Calculated properties

Nb3Co8Pt (space group P3m1), at 12 GPa by PBEsol+DMFT → electronic specific-heat coefficient γ 68.36 mJ/(mol K²)